First-principles data

With WC, we obtain for Mg₄TaVAs₆ (Cm, #8) a directionally averaged hole effective mass (harmonic mean) of 0.526 m0.

Calculations on Ti2Ru3P2 (R3m) with PBEsol yield a directionally averaged hole effective mass (harmonic mean) of 0.363 m0, a G_Hill of 85.80 GPa, a Young's modulus (Voigt–Reuss–Hill average) of 229.1 GPa, a stiffness matrix element C11 of 363.3 GPa and a stiffness matrix element C12 of 166.6 GPa.

With r²SCAN, we obtain for CuGaSTe (I2₁2₁2₁, #24) a directionally averaged hole effective mass (harmonic mean) of 0.240 m0.

Calculations on AuRhO₂ (P6₃/mmc, #194) with WC yield a directionally averaged hole effective mass (harmonic mean) of 3.539 m0.

With rVV10, we obtain for Y₂OS₂ (Cmc2₁, #36) (remark: doubtful) a directionally averaged hole effective mass (harmonic mean) of 1.407 m0.

With PBEsol, we obtain for K₂LaTlI₆ (R3, #146) a directionally averaged hole effective mass (harmonic mean) of 1.527 m0, a G_Hill of 2.90 GPa, a Young's modulus (Voigt–Reuss–Hill average) of 8.03 GPa, a stiffness matrix element C11 of 17.64 GPa, a stiffness matrix element C12 of 12.51 GPa and a stiffness matrix element C13 of 9.79 GPa.

Calculations on Rb₂SnClBr₅ (I4mm, #107) with r²SCAN (remark: doubtful) yield a directionally averaged hole effective mass (harmonic mean) of 1.151 m0.

Calculations on Tl₆AsPO₈ (P3, #143) with r²SCAN yield a directionally averaged hole effective mass (harmonic mean) of 1.310 m0, an ω_max(Γ) of the simulation cell of 998.4 cm-1 and a formation energy referenced to the P63 phases of Tl₃PO₄ and Tl₃AsO₄ of 0.125 meV atom⁻¹.

Calculations on GaB4As3PSb (P1) (at 12 GPa) with mTASK yield a directionally averaged hole effective mass (harmonic mean) of 0.199 m0.

Calculations on BaTiO3 (Amm2) (+3.6% shear strain between [001] and [010]) with PBEsol+D3(BJ)-ATM (remark: doubtful) yield a directionally averaged hole effective mass (harmonic mean) of 1.175 m0, a strain-induced change in total energy of 2.046 meV atom⁻¹ and a shearing stress of 1.850 GPa.

With r²SCAN, we obtain for Sc₄InAl₂N₇ (R3̄m, #166) a directionally averaged hole effective mass (harmonic mean) of 0.654 m0.

Calculations on MgCdZn₂S₄ (Cm, #8) with HSEsol yield a directionally averaged hole effective mass (harmonic mean) of 0.481 m0, a G_Hill of 25.96 GPa, a Young's modulus (Voigt–Reuss–Hill average) of 69.49 GPa, an ω_max(Γ) of the simulation cell of 359.1 cm-1, a formation energy referenced to the Cm phases of CdZnS₂ and MgZnS₂ of 0.450 meV atom⁻¹ and a Voigt-Reuss-Hill Poisson ratio ν_VRH of 0.338.

Calculations on ordered Cs₀.₇₅Rb₀.₂₅I (Cmmm, #65) with MS1 yield a directionally averaged hole effective mass (harmonic mean) of 1.476 m0.

With v2-sregTM, we obtain for BaMgSeSO₈ (R3, #146) a directionally averaged hole effective mass (harmonic mean) of 2.828 m0.

Calculations on C₆H₉N₃S₂ (P2₁, #4) (-3% biaxial strain in the (001) plane) with LDA yield a directionally averaged hole effective mass (harmonic mean) of 3.772 m0.

Calculations on Hf2PtS3Se3 (Cm) with rVV10 (remark: doubtful) yield a directionally averaged hole effective mass (harmonic mean) of 0.397 m0.

With r²SCAN, we obtain for RbHSe (P2₁/m, #11) a directionally averaged hole effective mass (harmonic mean) of 0.959 m0.

Calculations on BaLiBi (P6₃/mmc, #194) with r²SCAN yield a directionally averaged hole effective mass (harmonic mean) of 0.194 m0, a G_Hill of 23.28 GPa, a Young's modulus (Voigt–Reuss–Hill average) of 55.12 GPa, a stiffness matrix element C11 of 64.95 GPa and a stiffness matrix element C12 of 11.09 GPa.

With MVS, we obtain for HfMoWO₈ (P3m1, #156) (remark: doubtful) a directionally averaged hole effective mass (harmonic mean) of 4.784 m0.

Calculations on SnHgZn₂S₄ (I4̄2m, #121) (-1% biaxial strain in the (001) plane) with WC yield a directionally averaged hole effective mass (harmonic mean) of 1.341 m0.

With rev-vdW-DF2, we obtain for In7GaSe4S4 (P3m1) (-0.75% uniaxial strain along [0001]) a directionally averaged hole effective mass (harmonic mean) of 0.170 m0, a strain-induced change in total energy of 0.193 meV atom⁻¹ and a longitudinal stress in uniaxial tension (+) or compression (−) of -0.254 GPa.

Calculations on In₂SiGeO₆ (P31m, #157) with LDA yield a directionally averaged hole effective mass (harmonic mean) of 0.919 m0, a G_Hill of 50.01 GPa, a Young's modulus (Voigt–Reuss–Hill average) of 131.8 GPa, an ω_max(Γ) of the simulation cell of 849.8 cm-1, a formation energy referenced to the P3̄1m phases of InGeO₃ and InSiO₃ of -13.44 meV atom⁻¹ and a Voigt-Reuss-Hill Poisson ratio ν_VRH of 0.318.

Calculations on B₄PAsSb₂ (R3m, #160) with r²SCAN yield a directionally averaged hole effective mass (harmonic mean) of 0.230 m0.

With r²SCAN, we obtain for InNiF₃ (Pm3̄m, #221) a directionally averaged hole effective mass (harmonic mean) of 1.456 m0 and a largest single-site spin moment (m_max) of 1.732 μ_B.